r2SCAN+rVV10 gives NbAl2Mn3 [P4/mmm] a volume of the unit cell (Z = 1) of 88.47 Å³ and a volume per atom of 14.75 Å³.

MACE-MPA-0 (machine-learned potential) gives CsBiSTe [R3m] a volume of the unit cell (hexagonal axes) of 439.7 Å³ and a number of formula units Z of 3.

r2SCAN+rVV10 gives C1 Nb2 Si2 Y1 [P4/mmm] a volume of the unit cell (Z = 1) of 101.1 Å³.

PET-OMAD-S (machine-learned potential) gives Ga2ZnGeN4 [I-4] a volume of the unit cell of 181.2 Å³ and a number of formula units Z of 2.

PBE gives Br1 Cl2 Cs3 [P-6m2] a volume of the unit cell of 276.6 Å³, a number of formula units Z of 1 and a volume per atom of 46.11 Å³.

rVV10 predicts that C4H9NO2Te [P-1] has a volume of the unit cell of 332.9 Å³, a number of atoms in the cell of 34 and a volume per atom of 9.790 Å³.

PBE predicts that ordered AuAl1.25Ga0.75 [P-43m] has a volume of the unit cell (12 atoms) of 225.6 Å³.

HSE06 predicts that As1 Ga1 [P42/mnm] has a volume of the unit cell of 193.8 Å³, a number of atoms in the cell of 8 and a volume per atom of 24.23 Å³.

PET-OMAD-S (machine-learned potential) predicts that MoIr5 [C2/m] has a volume of the unit cell of 170.0 Å³, a number of atoms in the cell of 12 and a volume per atom of 14.17 Å³.

r2SCAN+rVV10 predicts that NbNF2 [P-3m1] has a volume of the unit cell of 92.88 Å³, a number of atoms in the cell of 8 and a volume per atom of 11.61 Å³.

rigid-ion Morse (force field) gives ScAlO3 perovskite a volume of the unit cell of 189.9 Å³, a number of formula units Z of 4 and a volume per atom of 9.494 Å³.

r2SCAN+D3(BJ) predicts that C5H5ClIN [P21/m] has a volume of the unit cell (Z = 2) of 363.4 Å³.

HSE06 gives ordered Mg0.75Cd0.125Zn0.125Se [P4/mmm] a volume of the unit cell of 329.9 Å³, a number of atoms in the cell of 16 and a volume per atom of 20.62 Å³.

PBE gives SmVO4 [I41/amd] a volume of the unit cell (Z = 4) of 344.6 Å³.

r2SCAN gives B1 H6 I1 Sr2 [R3m] a volume of the unit cell (hexagonal axes, 30 atoms) of 507.3 Å³.

r2SCAN gives epsilon-Bi2O3 a volume of the unit cell of 358.2 Å³ and a number of formula units Z of 4.

SevenNet-l3i5 (machine-learned potential) predicts that Sc2InGaO6 [R3] has a volume of the unit cell (hexagonal axes) of 354.4 Å³, a number of atoms in the cell of 30 and a volume per atom of 11.81 Å³.

r2SCAN+rVV10 gives CuAl2-type Ta2Ni a volume of the unit cell of 183.9 Å³ and a number of formula units Z of 4.

r2SCAN predicts that Sn8GeSi [I-4] has a volume of the unit cell of 644.4 Å³ and a number of formula units Z of 2.

LDA gives Mn1 Nb2 O6 [Pbcn] a volume of the unit cell of 395.6 Å³ and a number of atoms in the cell of 36.

r2SCAN-L predicts that Ge1 Se2 [P3121] has a volume of the unit cell of 245.2 Å³, a number of atoms in the cell of 9 and a volume per atom of 27.24 Å³.

PET-OMat-S (machine-learned potential) predicts that Fe1 Pd1 [R-3m] has a volume of the unit cell (hexagonal axes, Z = 3) of 83.29 Å³.

r2SCAN+rVV10 gives Mg1 O1 a volume of the unit cell of 73.84 Å³ and a number of formula units Z of 4.

r2SCAN predicts that Ag3 O4 P1 [P-43n] has a volume of the unit cell of 218.1 Å³ and a number of atoms in the cell of 16.

HISS predicts that Na3 S4 Ta1 [I-42m] has a volume of the unit cell of 451.4 Å³, a number of formula units Z of 2 and a volume per atom of 28.21 Å³.

PBEsol predicts that Cu1 K1 O1 [I4/mmm] has a volume of the unit cell of 464.5 Å³ and a number of atoms in the cell of 24.

r2SCAN predicts that Ca1 Ge1 Li2 O4 [Pmn21] has a volume of the unit cell (Z = 2) of 181.3 Å³ and a volume per atom of 11.33 Å³.

MACE-MPA-0 (machine-learned potential) predicts that S1 Te2 Zn3 [C222] has a volume of the unit cell of 633.1 Å³, a number of formula units Z of 4 and a volume per atom of 26.38 Å³.

r2SCAN+rVV10 gives Ag1 I3 Tl2 [R-3] a volume of the unit cell (hexagonal axes, 54 atoms) of 1855 Å³.

r2SCAN gives Ga1 Rh1 V2 [I4/mmm] a volume of the unit cell (Z = 4) of 214.5 Å³ and a volume per atom of 13.41 Å³.

PBEsol gives Hf2 N5 W3 [I4/mmm] a volume of the unit cell (20 atoms) of 212.0 Å³ and a volume per atom of 10.60 Å³.

PBEsol gives Mo5 Ti2 [C2/m] a volume of the unit cell (Z = 2) of 214.1 Å³ and a volume per atom of 15.29 Å³.